monoclinic As1 Ca1 La1 Te1 in P2₁/m was studied in PBE, where its unit cell volume equals 250.2 Å³, its number of atoms in the cell equals 8 and its volume per atom equals 31.27 Å³.
Within LDA, Sn2ZrF8 in C2/m is found to have a volume of the conventional unit cell (22 atoms) of 347.7 Å³.
hexagonal Ge2 Ir3 Mo3 Si1 in P6̄ was studied in PET-OMat-S (machine-learned potential), where its unit cell volume (Z = 1) equals 135.2 Å³ and its volume per atom equals 15.02 Å³.
Within PBE0, Laves phase CsBi₂ in Fd3̄m is found to have a cell volume V (Z = 8) of 931.9 Å³.
Within HSE06+D3, tetragonal Cu2 Si1 Te4 Zn1 in I4̄ is found to have a unit cell volume (16 atoms) of 408.3 Å³.
Within r2SCAN, tetragonal C4 O1 Ti5 in I4/m is found to have a unit-cell volume of 201.0 Å³ and a number of formula units Z of 2.
Within MACE-MPA-0 (machine-learned potential), orthorhombic Ag1 Mo1 Rh1 W1 in Pmmm is found to have a unit-cell volume of 62.23 Å³ and a number of atoms in the cell of 4.
monoclinic B4 Cd1 Ni6 Zn1 in Cm was studied in r2SCAN, where its volume of the conventional unit cell (24 atoms) equals 232.1 Å³.
CoPt2Ni in I4/mmm was studied in EAM (force field), where its volume of the conventional unit cell equals 102.0 Å³, its number of formula units Z equals 2 and its volume per atom equals 12.75 Å³.
Within PET-OMAD-S (machine-learned potential), hexagonal Ba1 Ge2 Rh3 in P6/mmm is found to have a cell volume V of 107.3 Å³ and a number of formula units Z of 1.
CSi5 in Imm2 was studied in LDA, where its volume of the unit cell (Z = 2) equals 189.7 Å³.
cubic Hf3 N1 V1 in Pm3̄m was studied in WC, where its cell volume equals 83.49 Å³ and its number of atoms in the cell equals 5.
Within vdW-DF3-opt2, B19 TiPd in Pmma is found to have a unit cell volume (4 atoms) of 61.36 Å³.
hexagonal Al2 C1 Mo2 in P6₃/mmc was studied in r²SCAN+rVV10+SOC, where its unit-cell volume equals 144.1 Å³ and its number of atoms in the cell equals 10.
Within r2SCAN, orthorhombic Cd1 Cs1 Sc1 Se3 in Cmcm is found to have a unit-cell volume (24 atoms) of 720.7 Å³.
Within PET-MAD-S 1.6 (machine-learned potential), monoclinic C2 N3 Ti5 in C2/m is found to have a volume of the conventional unit cell (Z = 2) of 196.4 Å³.
tetragonal Te5 Tl2 in I4/m was studied in PBEsol, where its cell volume (Z = 2) equals 469.5 Å³.
Within PET-OMat-S (machine-learned potential), monoclinic Ag1 In1 Se2 in P2/m is found to have a volume of the conventional unit cell (Z = 2) of 207.2 Å³.
Within r2SCAN, cubic Ga2 Pd1 Ru1 in Fm3̄m is found to have a unit cell volume (16 atoms) of 221.9 Å³.
Ag2HgGeS4 in I-4 was studied in PET-MAD-S 1.6 (machine-learned potential), where its volume of the conventional unit cell equals 372.2 Å³ and its number of atoms in the cell equals 16.
tetragonal Al1 As4 B1 Ga1 In1 in I4̄ was studied in GFN1-xTB (tight binding), where its unit cell volume equals 325.6 Å³ and its number of formula units Z equals 2.
BaLa4Si3O13 in P-6 was studied in r2SCAN, where its volume of the conventional unit cell equals 608.2 Å³ and its number of atoms in the cell equals 42.
EuOs4Sb12 in Im-3 was studied in CHGNet 0.3.0 (machine-learned potential), where its volume of the conventional unit cell (34 atoms) equals 841.5 Å³.
Within PET-OMat-S (machine-learned potential), Ta2AgAl in Pmmm is found to have a unit cell volume of 69.05 Å³, a number of atoms in the cell of 4 and a volume per atom of 17.26 Å³.